Calculated properties

Within r2SCAN+rVV10, Na<sub>2</sub>Po (#225) is found to have a conventional cell volume (12 atoms) of 407.9 Å³.
Al<sub>3</sub>ZnY<sub>3</sub>Si<sub>2</sub> (#189) was studied in HSE06, where its volume of the unit cell (Z = 1) equals 176.1 Å³.
ZrCaN<sub>2</sub> (#141) was studied in PET-OMAD-S (machine-learned potential), where its cell volume V (Z = 4) equals 205.9 Å³.
Ir<sub>2</sub>B (#194) was studied in SevenNet-0 (machine-learned potential) (remark: doubtful: it relaxed to a cell whose proportions differ from the given one's by over 8%), where its cell volume V (6 atoms) equals 70.37 Å³.
HfCuP<sub>2</sub> (#129) was studied in WC, where its unit cell volume (Z = 2) equals 116.4 Å³.
CaPbTi2O6 (Amm2) was studied in r2SCAN, where its unit cell volume (20 atoms) equals 254.8 Å³.
Within PBEsol, Ni<sub>2</sub>Co<sub>3</sub>Si<sub>10</sub> (#71) is found to have a conventional cell volume (30 atoms) of 378.1 Å³.
Within LAK, MgBaO<sub>2</sub> (#152) is found to have a conventional cell volume (Z = 3) of 207.5 Å³.
Within rSCAN, NiAs-type MgSe is found to have a volume of the conventional unit cell of 81.62 Å³ and a number of atoms in the cell of 4.
Al<sub>2</sub>GaAs<sub>3</sub> (#156) was studied in PBE+D3, where its unit cell volume (6 atoms) equals 139.2 Å³.
Within r2SCAN, Al<sub>3</sub>RuNi<sub>2</sub>Th<sub>3</sub> (#189) is found to have a unit cell volume (Z = 1) of 177.0 Å³.
Within r2SCAN, Be<sub>15</sub>SrO<sub>16</sub> (#143) is found to have a volume of the unit cell of 251.8 Å³ and a number of formula units Z of 1.
SnAl<sub>2</sub>SiO<sub>7</sub> (#8) was studied in PBE, where its volume of the conventional unit cell (22 atoms) equals 253.4 Å³ and its volume per atom equals 11.52 Å³.
La2Pt3AuSn4 (Amm2) was studied in PBEsol, where its cell volume equals 454.9 Å³ and its number of atoms in the cell equals 20.
Heusler TiNi2Ga (Fm-3m) was studied in PBEsol, where its unit cell volume equals 196.1 Å³, its number of formula units Z equals 4 and its volume per atom equals 12.26 Å³.
Al<sub>3</sub>Cu<sub>5</sub>Ru<sub>4</sub> (#156) was studied in PBEsol, where its volume of the unit cell (12 atoms) equals 152.9 Å³.
ZnO was studied in rigid-ion Morse (force field), where its volume of the conventional unit cell (4 atoms) equals 46.52 Å³.
Within LDA, intermetallic PrCoGa$_3$ (I4mm) is found to have a cell volume (Z = 2) of 174.1 Å³ and a volume per atom of 17.41 Å³.
C15 NbCr2 (Fd-3m) was studied in PBEsol, where its unit cell volume (Z = 8) equals 324.9 Å³ and its volume per atom equals 13.54 Å³.
CdSnS<sub>2</sub> (#123) was studied in PBEsol, where its volume of the unit cell (4 atoms) equals 86.31 Å³.
Within MACE-MPA-0 (machine-learned potential), Ga<sub>3</sub>Al<sub>5</sub>Au<sub>4</sub> (#215) is found to have a cell volume of 226.9 Å³, a number of formula units Z of 1 and a volume per atom of 18.91 Å³.
CdSnO<sub>2</sub> (#129) was studied in PET-OMat-S+D3(BJ) (machine-learned potential), where its unit-cell volume (8 atoms) equals 128.1 Å³.
Zn<sub>4</sub>Cd<sub>2</sub>S<sub>3</sub>Te<sub>3</sub> (#8) was studied in MACE-MPA-0 (machine-learned potential), where its conventional cell volume equals 640.3 Å³ and its number of formula units Z equals 2.
Ag<sub>3</sub>P<sub>11</sub> (#8) was studied in AM05, where its cell volume (28 atoms) equals 567.1 Å³.
Zr<sub>2</sub>Sc<sub>8</sub>CdMg (#139) was studied in PET-MAD-S 1.6 (machine-learned potential), where its unit cell volume equals 574.8 Å³, its number of formula units Z equals 2 and its volume per atom equals 23.95 Å³.
Within PET-OMAD-S (machine-learned potential), InGaO3 (R-3) is found to have a unit cell volume (hexagonal axes, 30 atoms) of 335.8 Å³.
Sc2O (P-3m1) was studied in revTPSS, where its conventional cell volume (3 atoms) equals 46.70 Å³.
Within PBE, Cu<sub>5</sub>Ti<sub>4</sub>B<sub>6</sub> (#65) is found to have a unit cell volume (Z = 2) of 309.3 Å³.
Within PBE, HgSrO<sub>2</sub> (#62) is found to have a unit cell volume of 262.1 Å³ and a number of atoms in the cell of 16.
Within PET-OMat-S (machine-learned potential), HfZr2N3 (P-6m2) is found to have a volume of the unit cell (12 atoms) of 144.1 Å³.
Within SevenNet-l3i5 (machine-learned potential), Cd<sub>5</sub>Cu<sub>2</sub> (#194) is found to have a unit cell volume of 532.1 Å³, a number of formula units Z of 4 and a volume per atom of 19.00 Å³.
Within vdW-DF3-opt2, Y<sub>2</sub>Cu<sub>2</sub>GeSn (#187) is found to have a unit-cell volume of 120.9 Å³ and a number of formula units Z of 1.